DFT results

Crystal & Space group & Case & Functional & Remark & Result \\
\hline
nickel chromate (NiCrO$_{4}$) & P2/c, No. 13 & - & HSE06 & - & highest magnetic moment on any atom 1.65 μB; magnetisation μ$_{0M}$ 0.00 T; energy of the lowest non-ferromagnetic order relative to the ferromagnetic state -15 meV per magnetic atom \\
zinc (Zn) & R$\bar{3}$m, No. 166 & - & r2SCAN & - & Im ε$_{inter}$ at ħω = 3 eV 13; Im ε$_{inter}$ at ħω = 5 eV 2.0 \\
GaAg$_{2}$BSe$_{3}$S & P1, No. 1 & - & r2SCAN & - & electron effective mass m* 0.16 m_0 \\
InKF$_{2}$Cl$_{2}$ & P4/mmm, No. 123 & - & mBJ & - & median photon energy hν for optical transitions 13.00 eV \\
Pd$_{2}$AgF$_{6}$ & C2/m, No. 12 & - & r2SCAN & - & valence-band hole effective mass at an angle of 7° to the reciprocal axis a* 1.9 m_0; valence-band hole effective mass at an angle of 7° to c 4.9 m_0; effective mass of holes in the b direction 5.3 m_0 \\
FeSbS & P21/c & - & r2SCAN+SOC & The undoped crystal's own electrons and holes change the coefficient by 10 μV/K or more up to 10¹⁸ per cm³ at 600 K and up to 10²⁰ at 900 K, and the second set's often at heavier doping and lower temperature too. Those values, of which some even have their sign reversed, hang on the gap, and on giving electrons and holes the same relaxation time. r2SCAN usually makes a gap too narrow & intrinsic carrier concentration at 600 K 4.2e+17 cm^-3; intrinsic carrier concentration at 900 K 1.2e+19 cm^-3 \\
Co$_{3}$Mg$_{2}$O$_{8}$ & P$\bar{1}$, No. 2 & - & r2SCAN+U & - & Mg-projected mean phonon frequency 290 cm^-1; Co-projected mean phonon frequency 364 cm^-1; O-projected mean phonon frequency 498 cm^-1 \\
MnBa$_{3}$N$_{3}$(0001) surface & P6$_{3}$/m, No. 176 & MnBa3N3 termination above MnBa3N3 & r2SCAN & - & surface energy 0.49 J/m^2 \\
SnHgCuAuS$_{4}$ & I$\bar{4}$, No. 82 & - & PBEsol & - & E$_{f}$ -0.23 eV per atom \\
ZnNi$_{8}$Si$_{2}$ & Immm, No. 71 & - & PBEsol+DMFT at 600 K with a fixed double counting & - & magnetic-ion contribution to the states at the poorer edge of the DMFT gap (0 if there is no gap or a wide band sets it) 0.00 % \\
Ba$_{2}$(ClO$_{2}$)$_{4}$·7H$_{2}$O & C2/c, No. 15 & - & r2SCAN+rVV10 & - & bulk modulus 32 GPa \\
MoN2F4 & P-1 & +0.8% uniaxial strain along [100] & HISS & - & calculated E$_{gap}$ 3.38 eV \\
YFeB4 & Pbam & - & r2SCAN & - & maximum integrated spin magnetization within an atomic sphere 1.62 μB; average spin splitting within 1 eV below the valence band maximum 0.040 eV; splitting between spin-up and spin-down bands averaged over the bottom 1 eV of empty states 0.042 eV; total energy of the lowest non-AM ordering minus that of the lowest AM ordering 0.4 meV per magnetic atom \\
Sn$_{2}$CaSb & P4/mmm, No. 123 & (001) plane strained biaxially by -4.5% & r2SCAN & doubtful & ⟨v$_{F}$⟩ 8.722 10⁵ m/s; E(ε) − E(0) 23.99 meV/atom \\
Al$_{4}$GaCu$_{3}$Y$_{2}$ & P$\bar{4}$m2, No. 115 & - & r2SCAN & - & CIELAB lightness 76; CIE 1976 a* coordinate -4; colour coordinate b* -1; metric chroma C*$_{ab}$ 4 \\
V$_{4}$Mn$_{5}$Mg$_{7}$O$_{16}$ & P4mm, No. 99 & - & r2SCAN+U & - & total magnetic moment per atom 0.00 μ_B/atom \\
Zr$_{4}$NS & - & (110) thin film, film thickness ca. 8 Å, Miller indices {100} in the underlying tetragonal lattice, O substitution at the outermost S positions & HISS+SOC & - & electron work function 3.15 eV \\
CdAuSb & F$\bar{4}$3m, No. 216 & valence-band holes & r2SCAN+SOC & The undoped crystal's own electrons and holes change the coefficient by 10 μV/K or more up to 10²¹ per cm³ at 300 K, up to 10²¹ at 600 K and up to 10²¹ at 900 K, and the second set's often at heavier doping and lower temperature too. Those values hang on the overlap, and on giving electrons and holes the same relaxation time. r2SCAN can close a real gap. HSE06 gives these bands no gap & absolute Seebeck coefficient S(T = 900 K) at doping level N = 1e+18 cm⁻³ 2 uV/K; absolute Seebeck coefficient S(T = 900 K) at doping level N = 1e+19 cm⁻³ 2 uV/K; absolute Seebeck coefficient S(T = 900 K) at doping level N = 1e+20 cm⁻³ 2 uV/K; absolute Seebeck coefficient S(T = 900 K) at doping level N = 1e+21 cm⁻³ 6 uV/K \\
SnCdF$_{6}$ & R$\bar{3}$, No. 148 & - & r2SCAN & - & calculated smallest direct band-gap energy E$_{g}$,dir 4.89 eV \\
CaAg5Sn2 & Immm & - & r2SCAN & - & absorption cross section per unit volume of a small sphere in water from 400 to 700 nm 25 μm²/μm³; absorption cross section per unit volume of a small sphere in water from 700 to 1350 nm 5.4 μm²/μm³ \\
Ga$_{4}$Pt$_{4}$Mg$_{3}$ & Immm, No. 71 & - & r2SCAN & - & density of states at the Fermi level with spin-orbit coupling 0.37 per eV per atom \\
Zn$_{3}$AuPdRhZr$_{3}$ & P$\bar{6}$, No. 174 & - & r2SCAN & - & partial DOS of Zr 4d states at E$_{F}$ per eV and Zr atom 0.87; partial DOS of Rh 4d states at E$_{F}$ per eV and Rh atom 0.20; partial DOS of Pd 4d states at E$_{F}$ per eV and Pd atom 0.13; partial DOS of Au 5d states at E$_{F}$ per eV and Au atom 0.064; partial DOS of Zn 3d states at E$_{F}$ per eV and Zn atom 0.008 \\
NaUO2(CO3) & Pmn21 & - & r2SCAN+U & - & m$_{h}$* (∥ a) 31 m_0; effective mass of holes in the b direction 41 m_0 \\
CrGe & P213 & (111) surface, ending in half a plane of Ge over Cr and, on the other side, ending in half a plane of Ge over 3 Cr & r2SCAN & - & mean surface energy γ 1.26 J/m^2; azimuthally averaged mean surface stress (tensile > 0) 0.6 N/m \\
potassium dithiomolybdate (K$_{2}$MoO$_{2}$S$_{2}$) & C2/c, No. 15 & - & r2SCAN+rVV10 and r2SCAN & - & electron polaron coupling constant α 3.86; binding energy of the electron polaron 123 meV; average LO phonon energy 30 meV \\
BiAsO3 & P21/c & - & r2SCAN+rVV10 & - & bulk modulus 38 GPa \\
TlPb2MnCl8 & P2/m & - & r2SCAN+U+rVV10 shifted to the HSE06 gap & - & calculated absorption threshold measured from the band-gap energy 0.31 eV; direct absorption onset at α = 10 μm⁻¹ 0.95 eV; direct absorption coefficient at 589 nm 4.8 per μm; ideal solar conversion efficiency of a 0.5 micron thick PV cell without phonon-assisted absorption 12.3 % \\
Cs3PaNp2Se6 & C2/m & - & r2SCAN+rVV10 & - & maximum integrated spin magnetization within an atomic sphere 3.81 μB \\
Cu₂CdPbS₂Se₂ & C2 & +2.4% shear strain between [010] and [100] & PET-MAD-S 1.6 (machine-learned potential) & without LO-TO splitting & top zone-centre optical mode 284 cm^-1 \\
AuAgSr$_{2}$O$_{4}$ & C2/m, No. 12 & (100) plane strained biaxially by -0.5% & r2SCAN & - & lowest optical phonon frequency at Γ (imaginary shown as negative) 57.24 cm^-1 \\
Ti2Zr3WC3 & P3m1 & - & HSE12s+SOC & - & calculated E$_{gap}$ 0.00 eV \\
SnAg$_{2}$RaSe$_{4}$ & I222, No. 23 & - & r2SCAN+rVV10 & - & effective mass of holes in the b direction 0.29 m_0; m$_{h}$* (∥ a) 0.40 m_0; hole eff. mass (c direction) 0.64 m_0 \\